nickelaustinite CaNi(AsO4)(OH) was studied in r²SCAN+U, where its u_rms(Ca) along a at 298 K equals 0.093 Å, its root-mean-square displacement of calcium atoms along b at 298 K equals 0.092 Å, its square root of the c-axis mean-square displacement (MSD) of Ca at 298 K equals 0.075 Å, its u_rms(Ni) along a at 298 K equals 0.067 Å, its root-mean-square displacement of nickel atoms along b at 298 K equals 0.077 Å and its square root of the c-axis mean-square displacement (MSD) of Ni at 298 K equals 0.074 Å. monoclinic ordered Ga0.75Al0.25N [Pm, No. 6] was studied in r²SCAN, where its u_rms(N) along a at 298 K equals 0.061 Å, its root-mean-square displacement of nitrogen atoms along b at 298 K equals 0.061 Å and its square root of the c-axis mean-square displacement (MSD) of N at 298 K equals 0.060 Å. orthorhombic Ca3MgO4 [Cmmm, No. 65] was studied in r²SCAN, where its u_rms(Ca) along a at 298 K equals 0.068 Å, its root-mean-square displacement of calcium atoms along b at 298 K equals 0.068 Å, its square root of the c-axis mean-square displacement (MSD) of Ca at 298 K equals 0.067 Å, its u_rms(Mg) along a at 298 K equals 0.088 Å, its root-mean-square displacement of magnesium atoms along b at 298 K equals 0.088 Å and its square root of the c-axis mean-square displacement (MSD) of Mg at 298 K equals 0.100 Å. trigonal Sc6Sn2O [P-3m1, No. 164] was studied in r²SCAN, where its square root of the c-axis mean-square displacement (MSD) of Sc at 298 K equals 0.083 Å, its u_rms of Sc perpendicular to c at 298 K equals 0.085 Å, its square root of the c-axis mean-square displacement (MSD) of Sn at 298 K equals 0.081 Å, its u_rms of Sn perpendicular to c at 298 K equals 0.078 Å, its square root of the c-axis mean-square displacement (MSD) of O at 298 K equals 0.079 Å and its u_rms of O perpendicular to c at 298 K equals 0.085 Å. orthorhombic NaCrF6 [Pnma, No. 62] was studied in r²SCAN+U, where its u_rms(F) along a at 298 K equals 0.175 Å, its root-mean-square displacement of fluorine atoms along b at 298 K equals 0.180 Å and its square root of the c-axis mean-square displacement (MSD) of F at 298 K equals 0.170 Å. Within r²SCAN+U, monoclinic SrCrF5 [C2/c, No. 15] is found to have a u_rms(Sr) along a at 298 K of 0.090 Å, a root-mean-square displacement of strontium atoms along b at 298 K of 0.090 Å, a square root of the c-axis mean-square displacement (MSD) of Sr at 298 K of 0.091 Å, a u_rms(Cr) along a at 298 K of 0.084 Å, a root-mean-square displacement of chromium atoms along b at 298 K of 0.081 Å and a square root of the c-axis mean-square displacement (MSD) of Cr at 298 K of 0.079 Å. Within r²SCAN, rhombohedral LiNbF6 [R-3, No. 148] is found to have a square root of the c-axis mean-square displacement (MSD) of Li at 298 K of 0.137 Å, a u_rms of Li perpendicular to c at 298 K of 0.145 Å, a square root of the c-axis mean-square displacement (MSD) of Nb at 298 K of 0.100 Å, a u_rms of Nb perpendicular to c at 298 K of 0.109 Å, a square root of the c-axis mean-square displacement (MSD) of F at 298 K of 0.144 Å and a u_rms of F perpendicular to c at 298 K of 0.149 Å. triclinic CuWO4 was studied in r²SCAN, where its u_rms(O) along a at 298 K equals 0.083 Å, its root-mean-square displacement of oxygen atoms along b at 298 K equals 0.081 Å and its square root of the c-axis mean-square displacement (MSD) of O at 298 K equals 0.090 Å. rhombohedral Sr3N2 [R-3, No. 148] was studied in r²SCAN, where its square root of the c-axis mean-square displacement (MSD) of Sr at 298 K equals 0.102 Å, its u_rms of Sr perpendicular to c at 298 K equals 0.093 Å, its square root of the c-axis mean-square displacement (MSD) of N at 298 K equals 0.116 Å and its u_rms of N perpendicular to c at 298 K equals 0.104 Å. orthorhombic K2NaGaP2 [Ibam, No. 72] was studied in r²SCAN+rVV10, where its u_rms(K) along a at 298 K equals 0.149 Å, its root-mean-square displacement of potassium atoms along b at 298 K equals 0.138 Å, its square root of the c-axis mean-square displacement (MSD) of K at 298 K equals 0.154 Å, its u_rms(Na) along a at 298 K equals 0.117 Å, its root-mean-square displacement of sodium atoms along b at 298 K equals 0.148 Å and its square root of the c-axis mean-square displacement (MSD) of Na at 298 K equals 0.118 Å. Within r²SCAN, monoclinic BeP2O6 [P21/c, No. 14] is found to have a u_rms(Be) along a at 298 K of 0.088 Å, a root-mean-square displacement of beryllium atoms along b at 298 K of 0.089 Å, a square root of the c-axis mean-square displacement (MSD) of Be at 298 K of 0.087 Å, a u_rms(P) along a at 298 K of 0.086 Å, a root-mean-square displacement of phosphorus atoms along b at 298 K of 0.075 Å and a square root of the c-axis mean-square displacement (MSD) of P at 298 K of 0.073 Å. Within r²SCAN+rVV10, Rb3PbCl5 [Pnma] is found to have a u_rms(Cl) along a at 298 K of 0.176 Å, a root-mean-square displacement of chlorine atoms along b at 298 K of 0.158 Å and a square root of the c-axis mean-square displacement (MSD) of Cl at 298 K of 0.156 Å. CuC4N2H4Cl2 [C2/m] was studied in r²SCAN+rVV10, where its u_rms(Cu) along a at 298 K equals 0.145 Å, its root-mean-square displacement of copper atoms along b at 298 K equals 0.084 Å, its square root of the c-axis mean-square displacement (MSD) of Cu at 298 K equals 0.151 Å, its u_rms(C) along a at 298 K equals 0.129 Å, its root-mean-square displacement of carbon atoms along b at 298 K equals 0.096 Å and its square root of the c-axis mean-square displacement (MSD) of C at 298 K equals 0.159 Å. monoclinic Sr2CaAl2P4 [C2/m, No. 12] was studied in r²SCAN, where its u_rms(Al) along a at 298 K equals 0.088 Å, its root-mean-square displacement of aluminum atoms along b at 298 K equals 0.085 Å, its square root of the c-axis mean-square displacement (MSD) of Al at 298 K equals 0.096 Å, its u_rms(P) along a at 298 K equals 0.092 Å, its root-mean-square displacement of phosphorus atoms along b at 298 K equals 0.087 Å and its square root of the c-axis mean-square displacement (MSD) of P at 298 K equals 0.090 Å. Within r²SCAN+rVV10, orthorhombic Sr5Sn2As6 [Pbam, No. 55] is found to have a u_rms(Sr) along a at 298 K of 0.104 Å, a root-mean-square displacement of strontium atoms along b at 298 K of 0.101 Å, a square root of the c-axis mean-square displacement (MSD) of Sr at 298 K of 0.108 Å, a u_rms(Sn) along a at 298 K of 0.094 Å, a root-mean-square displacement of tin atoms along b at 298 K of 0.095 Å and a square root of the c-axis mean-square displacement (MSD) of Sn at 298 K of 0.093 Å. orthorhombic MgSiO3 [Pbcn, No. 60] was studied in r²SCAN, where its u_rms(Mg) along a at 298 K equals 0.079 Å, its root-mean-square displacement of magnesium atoms along b at 298 K equals 0.077 Å, its square root of the c-axis mean-square displacement (MSD) of Mg at 298 K equals 0.069 Å, its u_rms(Si) along a at 298 K equals 0.059 Å, its root-mean-square displacement of silicon atoms along b at 298 K equals 0.067 Å and its square root of the c-axis mean-square displacement (MSD) of Si at 298 K equals 0.060 Å.